{"compound": "InLa2SbO7", "space_group": "Imma", "system": "calculated at 300 K", "method": "DFT (r2SCAN)", "grain-interior phonon thermal conductivity parallel to a at 100 nm grain size [W/mK]": 2.9, "b-axis κ_ph within one 100 nm crystallite [W/mK]": 3.4, "lattice thermal conductivity κ_L of an individual 100 nm crystallite along the c axis [W/mK]": 3.0}
{"compound": "InZr2P3O12", "space_group": "R-3c", "method": "DFT (r2SCAN)", "bulk modulus [GPa]": 125}
{"compound": "AgK2Sb", "space_group": "Cmcm", "method": "r²SCAN + SOC", "remark": "The undoped crystal's own electrons and holes change the coefficient by 10 μV/K or more up to 10¹⁸ per cm³ at 900 K, and the second set's often at heavier doping and lower temperature too. Those values hang on the gap, and on giving electrons and holes the same relaxation time. r2SCAN usually makes a gap too narrow. HSE06 gives these bands a gap of 1.67 eV", "electrical conductivity per relaxation time σ/τ of the undoped material at 900 K [×10¹⁸ per Ω m s]": 0.0017}
{"compound": "TiGeTe6", "space_group": "C2/m", "system": "calculated at 600 K", "method": "r²SCAN+rVV10", "median speed of the phonons responsible for heat conduction along the easiest heat-flow direction [km/s]": 1.4, "median relaxation time of heat-carrying phonons along the highest-κ direction [ps]": 5.1}
{"compound": "thallium tetrafluoroaluminate", "space_group": "C2/c", "method": "DFT (r2SCAN)", "m_e* along b [mₑ]": 0.52, "electron effective mass m_e* along the c direction [mₑ]": 0.69, "electron effective mass perpendicular to the bc plane [mₑ]": 6.6}
{"compound": "HgEu3O", "space_group": "Pm-3m", "method": "r²SCAN+rVV10", "heat of formation [eV atom⁻¹]": -1.50}
{"compound": "CeBa4S6", "space_group": "R-3c", "method": "r²SCAN+rVV10 shifted to the HSE06 gap", "index of refraction at 589 nm for light polarized perpendicular to the c-axis": 2.42, "n_c(589 nm)": 2.44}
{"compound": "NpCl3", "space_group": "P63/m", "experiment": "density = 5.58 g/cm³", "method": "r²SCAN+rVV10", "elastic shear modulus [GPa]": 21.9, "Young's modulus [GPa]": 55.8, "Poisson coefficient": 0.28, "mass per unit volume [g/cc]": 5.65, "incompressibility K [GPa]": 40.2, "elastic anisotropy (universal index)": 0.70}
{"compound": "Ni2YLa2", "space_group": "Cmmm", "method": "DFT (r2SCAN)", "small-sphere absorption in water over the 400–700 nm range [μm²/μm³]": 16, "small-sphere absorption in water over the 700–1350 nm range [μm²/μm³]": 4.5}
{"compound": "I-42d ZnSnP2(110) on I-42d ZnGeAs2(110)", "method": "r²SCAN+rVV10", "work of separation [J/m²]": 1.83, "closest approach of atoms across the junction [angstrom]": 2.34, "potential step due to the interface dipole [eV]": 0.01}
{"compound": "BaFr6F8", "space_group": "Fm-3m", "method": "DFT (r2SCAN)", "electron density-of-states effective mass [mₑ]": 0.45, "conduction band effective density of states N_c at room temperature [cm⁻³]": 7.6e+18, "energy separation to the next conduction band [eV]": 1.42, "effective mass (holes) [mₑ]": 2.2, "hole DOS mass m_dh [mₑ]": 9.6, "valence-band effective DOS at room temperature [cm⁻³]": 7.4e+20}
{"compound": "LiNa2AsBr6", "space_group": "R3", "method": "hybrid DFT (HSE06)", "calculated energy band gap [eV]": 4.01}
{"compound": "tetragonal γ-lithium aluminate", "method": "hybrid DFT (HSE06)", "calculated energy band gap [eV]": 6.55}
{"compound": "Ag5Ti3", "space_group": "Amm2", "method": "PBEsol+SOC", "calculated energy band gap [eV]": 0.00}
{"compound": "Ti2Pb3O5F4", "space_group": "I4/mmm", "system": "at 8 GPa", "method": "hybrid DFT (HSE06)", "calculated minimum direct band gap [eV]": 3.128}
{"compound": "In2NiCu3Au2", "space_group": "Amm2", "method": "DFT-LDA", "DOS near E_F (about ±0.2 eV) [states/eV per atom]": 0.376}
{"compound": "BaSc2Se4O12", "space_group": "P-1", "method": "DFT (r2SCAN)", "d_NN(Se–O) [angstrom]": 1.68, "d_NN(Sc–O) [angstrom]": 2.07, "d_NN(Ba–O) [angstrom]": 2.73}
{"compound": "ScCo", "space_group": "Cmcm", "method": "DFT (r2SCAN)", "net magnetization [μB per atom]": 0.00}
{"compound": "InAlN2", "space_group": "Pmc21", "method": "PBEsol, with HSE06's band energies", "relative contribution of acoustic phonons to the resistivity for conduction electrons, to the nearest 5 per cent [%]": 25, "electron momentum relaxation time [fs]": 100, "μ_n from full matrix elements, maximum over axes [cm2/V·s]": 880, "abs(S) at n_e = 10¹⁸ cm⁻³ (same model) [μV K⁻¹]": 260, "electron density-of-states effective mass (HSE06) [mₑ]": 0.22, "μ(m*_DOS/m_0)^(3/2) for electrons [cm2/V·s]": 83}
{"compound": "Li5HF4", "space_group": "R-3m", "method": "DFT (PBEsol)", "V/N [Å³ per atom]": 8.0}
{"compound": "Zn4S3Te", "space_group": "R3m", "system": "-3% uniaxial strain parallel to [0001]", "method": "hybrid DFT (HSE06)", "lowest zone-center optical phonon frequency (negative if imaginary) [cm⁻¹]": 41.40}
{"compound": "Pb2ScLiO6", "space_group": "R3", "system": "+1.6% uniaxial strain parallel to [11-20]", "method": "DD-RSH-CAM+SOC", "calculated energy band gap [eV]": 2.82}
{"compound": "Mg4AgAl", "space_group": "I422", "method": "DFT (r2SCAN)", "absorptive part of the interband relative permittivity at 0.5 eV": 136, "absorptive part of the interband relative permittivity at 0.75 eV": 70, "absorptive part of the interband relative permittivity at 1 eV": 65, "absorptive part of the interband relative permittivity at 1.25 eV": 47, "absorptive part of the interband relative permittivity at 1.5 eV": 29, "absorptive part of the interband relative permittivity at 2 eV": 15}
{"compound": "In3TmSm2Se6", "space_group": "C2/m", "method": "r²SCAN+rVV10", "effective hole mass along the ab-plane normal [mₑ]": 0.13, "a-axis hole effective mass [mₑ]": 0.36, "m_h* along b [mₑ]": 0.37}
{"compound": "Ag4Cl3F2", "space_group": "C2/c", "method": "DFT (r2SCAN)", "V/N [Å³ per atom]": 20.6}
{"compound": "a-Te-As-Ge (24 at.% As and 13 at.% Ge, balance Te)", "method": "r²SCAN with HSE06's shift", "remark": "a learned potential made the glass; this method failed a lab check: Tauc gap, between like materials", "calculated Tauc optical gap [eV]": 0.693}
{"compound": "RuY2La", "space_group": "Pnma", "method": "DFT (r2SCAN)", "free-carrier plasma frequency [eV]": 1.94, "v_F,rms [×10⁵ m/s]": 2.12, "ρ_0λ product [×10⁻¹⁶ Ω m²]": 30.1, "smallest principal plasma frequency [eV]": 1.74, "Drude plasma energy (maximum over directions) [eV]": 2.17, "ρλ product along the best axis [×10⁻¹⁶ Ω m²]": 25.9}
{"compound": "cubic Sc2O3", "space_group": "Ia-3", "system": "at 300 K", "method": "DFT (r2SCAN)", "median free path ℓ of the phonons that carry heat [nm]": 75, "median heat-carrier speed [km/s]": 4.4, "median relaxation time of heat-carrying phonons [ps]": 14}
{"compound": "In3Tl2RbBr6", "space_group": "C2/m", "method": "r²SCAN+rVV10", "CB effective mass m_e* at 2° from the a* direction [mₑ]": 0.57, "effective electron mass m*_e (⊥ to that direction) [mₑ]": 0.33}
{"compound": "Mg2Pt2Al", "space_group": "Immm", "method": "DFT (r2SCAN)", "d_NN(Pt–Al) [angstrom]": 2.47, "d_NN(Mg–Pt) [angstrom]": 2.78}
{"compound": "ThCaSi2O7", "space_group": "C2", "method": "r²SCAN shifted to the HSE06 gap", "n_∞": 1.71, "high-frequency dielectric constant": 2.93, "optical constant n at 589 nm": 1.73, "birefringence in the long-wavelength limit": 0.037, "birefringence at a wavelength of 589 nm": 0.039, "Abbe number (ν_d)": 61}
{"compound": "V2Mn2MgO8", "space_group": "Amm2", "system": "calculated at 300 K", "method": "r²SCAN+U", "phonon frequency below which 50% of the heat is carried [cm⁻¹]": 64, "phonon frequency below which 90% of the heat is carried [cm⁻¹]": 208}